DFT results

DFT-HSE06 predicts that F at the S position (FS) in tetragonal BiAl2S4 in No. 126 (remark: further charges may be stable) has a transition level above valence band (+1/-1) of 2.35 eV and a transition level below conduction band (+1/-1) of 1.03 eV.
DFT-HSE06 predicts that the Te self-interstitial (Te_i) in tetragonal Be2TeSe in No. 122 has a transition level above valence band (+2/+1) of 0.43 eV and a transition level below conduction band (+2/+1) of 2.53 eV.
DFT-r2SCAN gives Al at the Zr position next to Ga at the Zr position (AlZr–GaZr) in monoclinic ZrO2 a transition level above valence band (0/-2) of 0.85 eV.
DFT-HSE06 gives a vacant O site (VO) in hexagonal La2O3 in No. 164 (Wyckoff position 2d (1/3, 2/3, 0.65)) (remark: further charges may be stable) a transition level above valence band (+2/+1) of 3.84 eV, a transition level below conduction band (+2/+1) of 1.44 eV, a transition level above valence band (+1/0) of 4.45 eV and a transition level below conduction band (+1/0) of 0.82 eV.
r²SCAN with HSE06 band edges predicts that the Cu self-interstitial (Cu_i) in orthorhombic MgCuP in No. 62 has a transition level above valence band (+1/0) of 0.48 eV and a transition level below conduction band (+1/0) of 0.01 eV.
r²SCAN+rVV10 with HSE06 band edges predicts that S at the Br position (SBr) in monoclinic Rb2(OH)Br in No. 11 has a transition level above valence band (+1/0) of 0.81 eV, a transition level below conduction band (+1/0) of 4.24 eV, a transition level above valence band (0/-1) of 2.39 eV and a transition level below conduction band (0/-1) of 2.66 eV.
DFT-r2SCAN gives I at the N position (IN) in melt-quenched amorphous Si0.4286N0.5714 (site-to-site average) (remark: the same calculation in HSE06 failed its lab check in oxides; a learned potential made the glass) a transition level above valence band (+2/+1) of 1.02 eV, a transition level above valence band (+1/0) of 0.64 eV, a transition level above valence band (0/-1) of 2.11 eV and a transition level above valence band (+2/0) of 0.83 eV.
r²SCAN with HSE06 band edges gives Mg at the La position (MgLa) in tetragonal La2Pd2O5 in No. 84 (remark: further charges may be stable) a transition level above valence band (0/-1) of 0.51 eV and a transition level below conduction band (0/-1) of 2.36 eV.
DFT-HSE06 predicts that F at the O position (FO) in orthorhombic Au2(SeO3)2(SeO4) in No. 36 (Wyck. 4a, frac. coords. 0 0.29 0.81) has a transition level above valence band (+1/0) of 2.25 eV, a transition level below conduction band (+1/0) of 0.41 eV, a transition level above valence band (0/-1) of 2.58 eV and a transition level below conduction band (0/-1) of 0.09 eV.
r²SCAN with HSE06 band edges gives N at the O position (NO) in triclinic Ag2Mo2O7 (2i site at (0.14, 0.75, 0.84)) a transition level above valence band (+3/+2) of 0.52 eV, a transition level below conduction band (+3/+2) of 2.56 eV, a transition level above valence band (0/-1) of 1.05 eV and a transition level below conduction band (0/-1) of 2.03 eV.
r²SCAN with HSE06 band edges predicts that interstitial H in ZnO in P63mc has a transition level above valence band (+1/0) of 2.41 eV and a transition level below conduction band (+1/0) of 0.03 eV.
DD-RSH-CAM predicts that F on Se's site in GaSe in C2/m (site 4i at 0.34 0 0.94) (remark: further charges may be stable) has a transition level above valence band (+1/-1) of 1.57 eV and a transition level below conduction band (+1/-1) of 0.95 eV.
r²SCAN+rVV10 with HSE06 band edges gives a Se antisite on the Tl site (SeTl) in monoclinic Tl2HfSe3 in No. 11 (2e (0.06, 0.25, 0.16)) a transition level above valence band (+1/-1) of 0.11 eV and a transition level below conduction band (+1/-1) of 0.92 eV.
DFT-HSE06 gives the Pd self-interstitial (Pd_i) in orthorhombic CaPdP2O7 in No. 74 (remark: further charges may be stable) a transition level above valence band (+1/0) of 1.01 eV and a transition level below conduction band (+1/0) of 1.37 eV.
r²SCAN+rVV10 with HSE06 band edges predicts that a vacant As site (VAs) in monoclinic InGa2As3 in No. 9 (Wyck. 4a, frac. coords. 0.36 0.41 0.11) has a transition level above valence band (+1/0) of 0.51 eV, a transition level below conduction band (+1/0) of 0.50 eV, a transition level above valence band (0/-1) of 0.59 eV and a transition level below conduction band (0/-1) of 0.42 eV.
r²SCAN+rVV10 with HSE06 band edges predicts that Br at the Se position (BrSe) in tetragonal Cd4BeSe5 in No. 82 (on the 2c site with fractional coordinates (0, 0.5, 0.25)) has a transition level above valence band (+1/0) of 1.95 eV and a transition level below conduction band (+1/0) of 0.02 eV.
r²SCAN with HSE06 band edges gives N at the O position (NO) in monoclinic YP5O14 in No. 15 (8f site at (0.24, 0.24, 0.64)) (remark: further charges may be stable) a transition level above valence band (0/-1) of 2.18 eV and a transition level below conduction band (0/-1) of 5.32 eV.
DFT-HSE06 predicts that an In antisite on the N site (InN) in wurtzite InN (remark: further charges may be stable) has a transition level above valence band (+1/0) of 0.67 eV and a transition level below conduction band (+1/0) of 0.00 eV.
r²SCAN with HSE06 band edges predicts that the N self-interstitial (N_i) in β-NbON (remark: further charges may be stable) has a transition level above valence band (+3/+1) of 0.80 eV, a transition level below conduction band (+3/+1) of 1.96 eV, a transition level above valence band (+1/-1) of 1.71 eV and a transition level below conduction band (+1/-1) of 1.05 eV.
r²SCAN with HSE06 band edges gives a H interstitial defect (H_i) in orthorhombic RbMoO3(IO3) in No. 33 a transition level above valence band (+1/0) of 2.70 eV and a transition level below conduction band (+1/0) of 1.06 eV.
r²SCAN with HSE06 band edges predicts that V on Zn's site in BaZn3V2O8(OH)2 in R-3m (remark: By its imaginary polar vibration the perfect crystal would distort at 0 K, and these numbers are for the undistorted form) has a transition level above valence band (+3/+2) of 1.48 eV, a transition level below conduction band (+3/+2) of 3.18 eV, a transition level above valence band (+2/+1) of 2.06 eV, a transition level below conduction band (+2/+1) of 2.60 eV, a transition level above valence band (+1/0) of 3.31 eV and a transition level below conduction band (+1/0) of 1.35 eV.
DFT-HSE06 gives N at the O position (NO) in tetragonal BaSr2AlO4F in No. 140 a transition level above valence band (+3/+2) of 0.13 eV, a transition level below conduction band (+3/+2) of 5.99 eV, a transition level above valence band (+2/+1) of 1.20 eV, a transition level below conduction band (+2/+1) of 4.92 eV, a transition level above valence band (+1/0) of 1.44 eV and a transition level below conduction band (+1/0) of 4.67 eV.
r²SCAN with HSE06 band edges predicts that the Ge self-interstitial (Ge_i) in cubic Bi4Ge3O12 in No. 220 has a transition level above valence band (+4/+2) of 1.93 eV, a transition level below conduction band (+4/+2) of 3.02 eV, a transition level above valence band (+2/0) of 2.80 eV, a transition level below conduction band (+2/0) of 2.16 eV, a transition level above valence band (0/-2) of 3.65 eV and a transition level below conduction band (0/-2) of 1.30 eV.
r²SCAN with HSE06 band edges gives a vacant Sb site (VSb) in rhombohedral Ba2NdSbO6 in No. 148 (remark: further charges may be stable; 4f levels left out) a transition level above valence band (-3/-5) of 2.57 eV and a transition level below conduction band (-3/-5) of 3.15 eV.
DFT-HSE06 predicts that the point defect As_Ga in a-InGaZnO4 (⟨…⟩ over sites) (remark: this method failed its lab check; a learned potential made the glass) has a transition level above valence band (+1/0) of 1.50 eV, a transition level below conduction band (+1/0) of 1.25 eV, a transition level above valence band (+2/0) of 2.37 eV and a transition level below conduction band (+2/0) of 0.32 eV.
DFT-HSE06 predicts that a H interstitial defect (H_i) in trigonal ZnS in No. 156 has a transition level above valence band (+1/-1) of 2.21 eV and a transition level below conduction band (+1/-1) of 1.18 eV.
r²SCAN with HSE06 band edges gives O at the N position (ON) in monoclinic Ba(N3)2 in No. 11 (2e (0.78, 0.25, 0.58)) (remark: further charges may be stable) a transition level above valence band (+1/0) of 1.94 eV, a transition level below conduction band (+1/0) of 3.15 eV, a transition level above valence band (0/-1) of 2.77 eV and a transition level below conduction band (0/-1) of 2.32 eV.
DFT-HSE06 predicts that a vacant Se site (VSe) in orthorhombic GeSe2 in No. 43 (remark: further charges may be stable; From another starting structure this defect rearranged the whole cell, so a lower form exists, its energies are upper limits, and its levels may be wrong) has a transition level above valence band (+2/0) of 0.61 eV, a transition level below conduction band (+2/0) of 1.87 eV, a transition level above valence band (0/-1) of 1.85 eV, a transition level below conduction band (0/-1) of 0.64 eV, a transition level above valence band (-1/-2) of 1.97 eV and a transition level below conduction band (-1/-2) of 0.51 eV.
r²SCAN with HSE06 band edges gives Fe at the Hf position (FeHf) in HfZrO4 in No. 65 a transition level above valence band (-2/-3) of 5.14 eV.
r²SCAN with HSE06 band edges predicts that Mg on Ga's site in MgGa2SiN4 in I-42m (remark: further charges may be stable) has a transition level above valence band (0/-1) of 0.78 eV and a transition level below conduction band (0/-1) of 3.42 eV.
DFT-HSE06 gives Mn on Si's site in amorphous HfSiO4 (mean over sites) (remark: this method failed its lab check; a learned potential made the glass) a transition level above valence band (+1/0) of 1.10 eV, a transition level below conduction band (+1/0) of 4.84 eV, a transition level above valence band (0/-1) of 2.07 eV, a transition level below conduction band (0/-1) of 3.87 eV, a transition level above valence band (-1/-2) of 3.47 eV and a transition level below conduction band (-1/-2) of 2.47 eV.
DD-RSH-CAM gives C at the Te position (CTe) in α-GeTe in No. 160 (remark: further charges may be stable) a transition level above valence band (0/-1) of 0.00 eV, a transition level below conduction band (0/-1) of 0.56 eV, a transition level above valence band (-1/-2) of 0.00 eV and a transition level below conduction band (-1/-2) of 0.56 eV.